Simulation summary

With r2SCAN, we obtain for orthorhombic Zr2TaNbGe2 [Immm] a Fermi-level DOS including spin-orbit effects of 0.44 per eV per atom.
Calculations on tetragonal TiNi4Ga3 [P4/mmm] with r2SCAN yield a ħω_p (intraband, unscreened) of 4.77 eV, a smallest principal value of unscreened ħω_p of 4.58 eV, a lowest plasmon energy of 16.33 eV, a percentage of solar radiation absorbed by an opaque slab of 46 %, a luminous transmittance of a 10 nm thick film of 21 % and a width of the photon-energy range with hyperbolic dispersion of 0.00 eV.
Calculations on monoclinic Sr2HgO2I2 [C2/m] with r2SCAN+rVV10 shifted to the HSE06 gap yield a refractive index in the long-wavelength limit of 2.07, an ε_∞ of 4.27, a refractive index at a wavelength of 589 nm of 2.13, a double refraction at long wavelengths of 0.084, a birefringence value (Δn) at λ = 589 nm of 0.096 and an Abbe number of 24.
Calculations on hexagonal V3InC2 [P63/mmc] with r2SCAN yield an elastic stiffness C11 of 367 GPa, an elastic stiffness C12 of 71.0 GPa, an elastic stiffness C13 of 99.6 GPa, an elastic stiffness C33 of 337 GPa and an elastic stiffness C44 of 123 GPa.
With HSE06, we obtain for Pd4Si [P4/nmm] (remark: doubtful: it includes the strain energy of another functional's geometry) an E_f of -0.58 eV atom⁻¹.
Calculations on TiSn2O4 [P42/mbc] with PBEsol, of the electrons alone, at long wavelengths yield an index of refraction (n) of 2.706 and a Δn of 0.046.
Calculations on a Cs monovacancy (V_Cs) in orthorhombic CsLiHgS2 [Cmme] with r2SCAN+rVV10 with HSE06 band edges (remark: further charges may be stable) yield a full width at half maximum of the emission band at room temperature for electron capture at charge 0 of 0.54 eV.
Calculations on K4Al3Si3O12Cl [P-43n] with r2SCAN yield a ρ of 2.28 g cm⁻³, an energy above the convex hull of competing phases of 3 meV/atom and an E_coh per atom of 5.72 eV atom⁻¹.
With r2SCAN, we obtain for tetragonal Zr3Ru2Rh [P4/mmm] (remark: metallic, and in good metals electrons carry most of the heat) a B/G ratio of 2.75, a v_l of 5.49 km/s, a transverse speed of sound of 2.72 km/s, a mean acoustic wave velocity of 3.05 km/s, a T_Debye of 350 K and a minimum lattice thermal conductivity of 0.90 W/(m·K).
Calculations on orthorhombic AuMg3Zn2 [Amm2] with LDA yield an elastic Debye temperature θ_D of 341.4 K.
With r2SCAN+rVV10, we obtain for a film of cubic ZrIr3(100) on tetragonal TaRu(101) a work of separation W_sep of 5.78 J/m^2, a shortest interatomic distance across the interface of 2.43 Å and a work function difference (film minus the substrate) of 0.47 eV.
With r2SCAN shifted to the HSE06 gap, we obtain for triclinic KAsO3 [P-1] a refractive index in the long-wavelength limit of 1.60, an ε_∞ of 2.55, a refractive index at a wavelength of 589 nm of 1.61, a double refraction at long wavelengths of 0.036, a birefringence value (Δn) at λ = 589 nm of 0.037 and an Abbe number of 48.
With r2SCAN, we obtain for rhombohedral HfNb3O6 [R-3] (at T = 300 K) a lattice thermal conductivity of 13 W/(m·K), a k_L (no isotope scattering) of 13 W/(m·K), a lattice thermal conductivity at a grain size of 100 nm of 5.6 W/(m·K), a phonon thermal diffusivity D_ph of 5.9 mm²/s, a heat capacity at constant volume (C_v) of 2.29 MJ/(m³ K) and an anharmonic phonon linewidth as a percentage of phonon frequency (weighted by heat capacity) of 0.90.
With PET-MAD-S 1.6+D3(BJ) (machine-learned potential), we obtain for tetragonal BaYSe2F [P4/mmm] a lowest optical phonon frequency at Γ (imaginary shown as negative) of 46.11 cm⁻¹, an orientation-averaged phonon thermal conductivity at room temperature of 1.675 W/(m·K), a 300 K lattice thermal conductivity (LTC) transverse to the c axis of 1.671 W/(m·K), a lattice thermal conductivity parallel to c (300 K) of 1.683 W/(m·K) and a mean κ_lat of the monoisotopic crystal at room temperature of 1.687 W/(m·K).
With r2SCAN, we obtain for YbRh3B2 [P6/mmm] an elastic stiffness C11 of 365 GPa, an elastic stiffness C12 of 143 GPa, an elastic stiffness C13 of 130 GPa, an elastic stiffness C33 of 404 GPa and an elastic stiffness C44 of 106 GPa.
Calculations on HfZrPt2Sn2 [Pm] with r2SCAN shifted to the HSE06 gap yield a calculated absorption edge offset above E_g of 0.93 eV, a direct absorption onset at α = 10 μm⁻¹ of 2.35 eV, a 589 nm absorption coefficient due to k-conserving transitions of 0.26 per μm and a maximum theoretical PV efficiency for a 0.5-micrometer-thick absorber (direct absorption only) of 10.4 %.